Computed values

## Li11N2S2 (R-3m)
r²SCAN results
total spin moment: 0.00 μB per formula unit

## HfPdMn (I4mm)
PBEsol results
remark: not the ground state
total spin moment: 3.18 μB per formula unit

## AgIn2Te3I (Cm)
r2SCAN+rVV10 results
total spin moment: 0.00 μB per formula unit

## Y4Ni3Rh (Pmm2)
r²SCAN results
total spin moment: 0.00 μB per formula unit

## LiBa2InTe3 (P-3m1)
r2SCAN+rVV10 results
total spin moment: 0.00 μB per formula unit

## vanadium(III) oxyhydroxide (VO(OH)) (Pc)
r2SCAN+U results
total spin moment: 0.00 μB per formula unit

## H₂NiSO₅ (C2/c)
HSE06 results
remark: other calculations of this phase find no net moment
total spin moment: 2.00 μB per formula unit

## Ti₂Ta₃W (P-1)
r²SCAN results
total spin moment: 0.00 μB per formula unit

## sodium lanthanum sulfide (NaLaS₂) (Cmmm)
HSE06 results
total spin moment: 0.00 μB per formula unit

## Ba₂Sc₂(B₂O₅)(BO₃)₂ (C2/c)
r²SCAN results
total spin moment: 0.00 μB per formula unit

## HoPtSi (Pnma)
r²SCAN results
remark: 4f moments left out
total spin moment: 0.00 μB per formula unit

## NiSc2TiO6 (R3)
r2SCAN+U results
total spin moment: 0.00 μB per formula unit

## MgCrF₆ (R-3)
r²SCAN results
total spin moment: 2.0 μB per formula unit

## NaNbO₂ (P6₃/mmc)
PBEsol results
total spin moment: 0.00 μB per formula unit

## LiZnF₃ (R3c)
r²SCAN results
total spin moment: 0.00 μB per formula unit

## plutonium monosilicide (PuSi) (Pnma)
PBEsol results
total spin moment: 5.7 μB per formula unit